First-principles data

We ran DFT (r2SCAN) on the scandium chromium carbide ScCrC2 [P63/mmc, No. 194] and found that its resistivity times mean free path along worst axis is 24.0 ×10⁻¹⁶ Ω m². We ran DFT (r2SCAN) on the hafnium rhodium antimonide Hf5RhSb2 [I4/mcm, No. 140] and found that its resistivity times mean free path along worst axis is 23.2 ×10⁻¹⁶ Ω m² and its spin polarisation of current is -11 %. We ran DFT (r2SCAN) on the scandium silicide ScSi2 [Cmcm, No. 63] and found that its resistivity times mean free path along worst axis is 19.1 ×10⁻¹⁶ Ω m². We ran DFT (r2SCAN) on As3P3Sc10 [P-62m, No. 189] and found that its resistivity times mean free path along worst axis is 28.6 ×10⁻¹⁶ Ω m². When the calcium nickel germanide Ca3Ni2Ge4 [C2/m, No. 12] is calculated with DFT (r2SCAN), the resistivity times mean free path along worst axis is 41.5 ×10⁻¹⁶ Ω m². When La2Ag2In3 [Cmcm] is calculated with DFT (r2SCAN), the resistivity times mean free path along worst axis is 28.0 ×10⁻¹⁶ Ω m². We ran r²SCAN+rVV10 on Y5ZnTe4 [I4/m] and found that its resistivity times mean free path along worst axis is 44.5 ×10⁻¹⁶ Ω m². When the Y-Ni-Al compound Y12Ni5Al [Immm, No. 71] is calculated with DFT (r2SCAN), the resistivity times mean free path along worst axis is 34.9 ×10⁻¹⁶ Ω m². We ran DFT (r2SCAN) on the V-Ni-Rh compound V4NiRh4 [I4/mmm, No. 139] and found that its resistivity times mean free path along worst axis is 18.5 ×10⁻¹⁶ Ω m². When the Ni-Cu-Al compound Ni3Cu2Al3 [P-1, No. 2] is calculated with DFT (r2SCAN), the resistivity times mean free path along worst axis is 14.8 ×10⁻¹⁶ Ω m². We ran DFT (r2SCAN) on Sr2CeIrO6 [P21/c] and found that its resistivity times mean free path along worst axis is 313 ×10⁻¹⁶ Ω m² and its spin polarisation of current is -100 %. We ran DFT (r2SCAN) on the Ag-Zn-Ga compound Ag6Zn5Ga [Cmmm, No. 65] and found that its resistivity times mean free path along worst axis is 10.9 ×10⁻¹⁶ Ω m². We ran DFT (r2SCAN) on the Ti-V-In compound Ti2VIn [P4/mmm, No. 123] and found that its resistivity times mean free path along worst axis is 75.5 ×10⁻¹⁶ Ω m². When Ta3Zn4 [I4/mmm] is calculated with DFT (r2SCAN), the resistivity times mean free path along worst axis is 28.9 ×10⁻¹⁶ Ω m². When the magnesium titanium selenide MgTi4Se8 [R-3m, No. 166] is calculated with DFT (r2SCAN), the resistivity times mean free path along worst axis is 173 ×10⁻¹⁶ Ω m² and the spin polarisation of current is 62 %. We ran DFT (r2SCAN) on the Sc-Hf-Cu compound Sc3HfCu2 [P4/mmm, No. 123] and found that its resistivity times mean free path along worst axis is 28.2 ×10⁻¹⁶ Ω m².